## TiP2O7 [Pa-3], electrons
HSE06+SOC results
thermopower at 900 K for a doping level of 1e+18 cm⁻³: -770 μV/K
thermopower at 900 K for a doping level of 1e+19 cm⁻³: -572 μV/K
thermopower at 900 K for a doping level of 1e+20 cm⁻³: -374 μV/K
thermopower at 900 K for a doping level of 1e+21 cm⁻³: -180 μV/K

## Pb₃ZrTi₂O₉ [Cm], CB electrons
HSE06+SOC results
thermopower at 900 K for a doping level of 1e+18 cm⁻³: -722 μV/K
thermopower at 900 K for a doping level of 1e+19 cm⁻³: -524 μV/K
thermopower at 900 K for a doping level of 1e+20 cm⁻³: -328 μV/K
thermopower at 900 K for a doping level of 1e+21 cm⁻³: -141 μV/K

## Ag2Al2Te3Se [C2], electrons
r2SCAN+SOC results
thermopower at 900 K for a doping level of 1e+18 cm⁻³: -410 μV/K
thermopower at 900 K for a doping level of 1e+19 cm⁻³: -222 μV/K
thermopower at 900 K for a doping level of 1e+20 cm⁻³: -101 μV/K

## Ge₃TeSe₂ [P3m1], CB electrons
r2SCAN+SOC results
remark: The undoped crystal's own electrons and holes change the coefficient by 10 μV/K or more up to 10¹⁸ per cm³ at 600 K and up to 10¹⁹ at 900 K, and the second set's often at heavier doping and lower temperature too. Those values hang on the gap, and on giving electrons and holes the same relaxation time. r2SCAN usually makes a gap too narrow. HSE06 gives these bands a gap of 0.55 eV
thermopower at 900 K for a doping level of 1e+18 cm⁻³: -108 μV/K
thermopower at 900 K for a doping level of 1e+19 cm⁻³: -269 μV/K
thermopower at 900 K for a doping level of 1e+20 cm⁻³: -225 μV/K
thermopower at 900 K for a doping level of 1e+21 cm⁻³: -121 μV/K

## Sn2Nb2O7 [C2/m], holes
HSE06+SOC results
thermopower at 900 K for a doping level of 1e+18 cm⁻³: 653 μV/K
thermopower at 900 K for a doping level of 1e+19 cm⁻³: 455 μV/K
thermopower at 900 K for a doping level of 1e+20 cm⁻³: 262 μV/K
thermopower at 900 K for a doping level of 1e+21 cm⁻³: 103 μV/K

## alpha-beryllium sulfate, CB electrons
r2SCAN+SOC results
thermopower at 900 K for a doping level of 1e+18 cm⁻³: -570 μV/K
thermopower at 900 K for a doping level of 1e+19 cm⁻³: -372 μV/K
thermopower at 900 K for a doping level of 1e+20 cm⁻³: -185 μV/K

## Ca₂HfSnO₆ [P2₁/c], p-type conduction
HSE06+SOC results
thermopower at 900 K for a doping level of 1e+18 cm⁻³: 902 μV/K
thermopower at 900 K for a doping level of 1e+19 cm⁻³: 703 μV/K
thermopower at 900 K for a doping level of 1e+20 cm⁻³: 505 μV/K
thermopower at 900 K for a doping level of 1e+21 cm⁻³: 308 μV/K

## Sr₂CaAs₂ [Ibam], CB electrons
r2SCAN+SOC results
thermopower at 900 K for a doping level of 1e+18 cm⁻³: -684 μV/K
thermopower at 900 K for a doping level of 1e+19 cm⁻³: -488 μV/K
thermopower at 900 K for a doping level of 1e+20 cm⁻³: -302 μV/K
thermopower at 900 K for a doping level of 1e+21 cm⁻³: -149 μV/K

## TaNb3V4O20 [Pm], electrons
r2SCAN+SOC results
thermopower at 900 K for a doping level of 1e+18 cm⁻³: -673 μV/K
thermopower at 900 K for a doping level of 1e+19 cm⁻³: -475 μV/K
thermopower at 900 K for a doping level of 1e+20 cm⁻³: -282 μV/K
thermopower at 900 K for a doping level of 1e+21 cm⁻³: -114 μV/K

## Sr₂ZnBiP [P2₁/m], CB electrons
r2SCAN+SOC results
remark: The undoped crystal's own electrons and holes change the coefficient by 10 μV/K or more up to 10¹⁹ per cm³ at 600 K and up to 10¹⁹ at 900 K, and the second set's often at heavier doping and lower temperature too. Those values, of which some even have their sign reversed, hang on the gap, and on giving electrons and holes the same relaxation time. r2SCAN usually makes a gap too narrow
thermopower at 900 K for a doping level of 1e+18 cm⁻³: 138 μV/K
thermopower at 900 K for a doping level of 1e+19 cm⁻³: -125 μV/K
thermopower at 900 K for a doping level of 1e+20 cm⁻³: -308 μV/K
thermopower at 900 K for a doping level of 1e+21 cm⁻³: -138 μV/K

## BaZnS₂ [Pnma], CB electrons
HSE06+SOC results
thermopower at 900 K for a doping level of 1e+18 cm⁻³: -547 μV/K
thermopower at 900 K for a doping level of 1e+19 cm⁻³: -350 μV/K
thermopower at 900 K for a doping level of 1e+20 cm⁻³: -170 μV/K

## SrCa₂(PO₄)₂ [R3̄m], CB electrons
r2SCAN+SOC results
thermopower at 900 K for a doping level of 1e+18 cm⁻³: -751 μV/K
thermopower at 900 K for a doping level of 1e+19 cm⁻³: -553 μV/K
thermopower at 900 K for a doping level of 1e+20 cm⁻³: -356 μV/K
thermopower at 900 K for a doping level of 1e+21 cm⁻³: -168 μV/K

## CuInSiTe₄ [I4̄], p-type conduction
HSE06+SOC results
thermopower at 900 K for a doping level of 1e+18 cm⁻³: 654 μV/K
thermopower at 900 K for a doping level of 1e+19 cm⁻³: 458 μV/K
thermopower at 900 K for a doping level of 1e+20 cm⁻³: 276 μV/K
thermopower at 900 K for a doping level of 1e+21 cm⁻³: 126 μV/K

## CaMg2SbAs [P3m1], holes
r2SCAN+SOC results
remark: The undoped crystal's own electrons and holes change the coefficient by 10 μV/K or more up to 10¹⁸ per cm³ at 900 K, and the second set's often at heavier doping and lower temperature too. Those values hang on the gap, and on giving electrons and holes the same relaxation time. r2SCAN usually makes a gap too narrow. HSE06 gives these bands a gap of 1.36 eV
thermopower at 900 K for a doping level of 1e+18 cm⁻³: 591 μV/K
thermopower at 900 K for a doping level of 1e+19 cm⁻³: 404 μV/K
thermopower at 900 K for a doping level of 1e+20 cm⁻³: 219 μV/K
thermopower at 900 K for a doping level of 1e+21 cm⁻³: 84 μV/K

## Sr₇H₁₂Cl₂ [P6̄], p-type conduction
r2SCAN+SOC results
thermopower at 900 K for a doping level of 1e+18 cm⁻³: 820 μV/K
thermopower at 900 K for a doping level of 1e+19 cm⁻³: 622 μV/K
thermopower at 900 K for a doping level of 1e+20 cm⁻³: 423 μV/K
thermopower at 900 K for a doping level of 1e+21 cm⁻³: 224 μV/K

## aluminate sodalite Ca₄Al₆O₁₂S, CB electrons
r2SCAN+SOC results
thermopower at 900 K for a doping level of 1e+18 cm⁻³: -532 μV/K
thermopower at 900 K for a doping level of 1e+19 cm⁻³: -336 μV/K
thermopower at 900 K for a doping level of 1e+20 cm⁻³: -154 μV/K